Crystal & Symmetry & Case & Theory & Remark & Result \\
\hline
cation-ordered wurtzite Zn$_{3}$WN$_{4}$ & - & N self-interstitial ($\mathrm{N_{i}}$) & r2SCAN with HSE06 band edges & further charges may be stable & transition level ε(-1/0) measured from the VBM 2.53 eV; transition level ε(-1/0) measured down from the CBM 1.31 eV; transition level ε(-3/-1) measured from the VBM 3.75 eV \\
Ti3NbRh2 & P4/mmm & - & DFT (r2SCAN) & - & imaginary part of the dielectric constant due to interband transitions at 3 eV 21; imaginary part of the dielectric constant due to interband transitions at 5 eV 12 \\
tetragonal TaO(AsO$_{4}$) & P4/n & - & DFT (r2SCAN) & - & modulus of rigidity 66.3 GPa; Young's modulus of elasticity 154 GPa; transverse contraction ratio 0.16; ρ 6.43 g/cm^3; modulus of hydrostatic compression 75.3 GPa; universal anisotropy index A^U 0.49 \\
rhombohedral MgNi$_{2}$SbO$_{6}$ & R3 & - & r2SCAN+U & - & density of states at the Fermi energy including spin-orbit interaction 0.21 per eV per atom \\
LiPbGaF6 & P312 & - & DFT (r2SCAN) & - & E$_{f}$ -2.88 eV per atom \\
tetragonal BaZn$_{2}$InSn & I$\bar{4}$m2 & - & DFT-PBEsol & - & E$_{f}$ -0.40 eV per atom \\
monoclinic SrCaSb$_{4}$ & Pm & - & r2SCAN+rVV10 & - & stiffness coefficient c$_{46}$ -0.1 GPa \\
wurtzite-derived β-copper(I) gallium oxide & - & - & DFT (r2SCAN) & - & highest polar LO phonon frequency 711 cm⁻¹ \\
CoCN2 & P63/mmc & - & DFT (r2SCAN) & - & distance to the convex hull 109 meV/atom; E$_{coh}$ 5.38 eV per atom; ρ 4.04 g/cm^3 \\
tetragonal CaNbRh & P4/nmm & - & r2SCAN+rVV10 & - & ħω_p 3.37 eV; root-mean-square Fermi velocity 4.15 ×10⁵ m/s; ρ$_{0λ}$ product 19.3 ×10⁻¹⁶ Ω m²; ω$_{p}$,min 2.36 eV; largest principal plasma frequency 3.78 eV; ρλ product along the best axis 16.6 ×10⁻¹⁶ Ω m² \\
SmBCO (Sm123) & - & - & hybrid DFT (HSE06) & 4f levels left out & calculated band gap E$_{g}$ 0.00 eV \\
Ir3PtSb4 & P63/mmc & - & DFT (r2SCAN) & - & ρ 13.16 g/cm^3; decomposition energy ΔE$_{d}$ (compound minus competing phases) 84 meV/atom; E$_{coh}$ 4.93 eV per atom; electronic DOS g(E$_{F}$) 0.47 per eV per atom \\
rhombohedral CeSnAsN & R$\bar{3}$m & - & r2SCAN+rVV10 shifted to the HSE06 gap & - & ordinary refractive index at 589 nm 4.15; index of refraction for c-polarized light (589 nm) 4.23 \\
orthorhombic bismuth metasilicate & Cmc2$_{1}$ & Bi vacancy (VBi) & r2SCAN with HSE06 band edges & further charges may be stable & transition level ε(+2/+3) measured from the VBM 0.08 eV; transition level ε(+2/+3) measured down from the CBM 3.94 eV; transition level ε(+1/+2) measured from the VBM 0.90 eV; transition level ε(+1/+2) measured down from the CBM 3.12 eV; transition level ε(-3/+1) measured from the VBM 1.22 eV; transition level ε(-3/+1) measured down from the CBM 2.81 eV \\
tetragonal NbV$_{4}$Ru$_{5}$ & P4/mmm & - & DFT (r2SCAN) & - & minimum vanadium–ruthenium bond distance d$_{min}$ 2.48 Å; minimum niobium–ruthenium bond distance d$_{min}$ 2.90 Å \\
LaAl$_{0.25}$In$_{0.75}$O$_{3}$/CaZr$_{0.25}$Ti$_{0.75}$O$_{3}$ heterojunction on K$_{0.5}$Ag$_{0.5}$NbO$_{3}$(001) & - & - & a dielectric-dependent hybrid + SOC & - & valence band discontinuity ΔE$_{v}$ (positive if higher in LaAl$_{0.25}$In$_{0.75}$O$_{3}$) 0.391 eV; calculated bandgap of LaAl$_{0.25}$In$_{0.75}$O$_{3}$ 5.35 eV; calculated bandgap of CaZr$_{0.25}$Ti$_{0.75}$O$_{3}$ 3.99 eV \\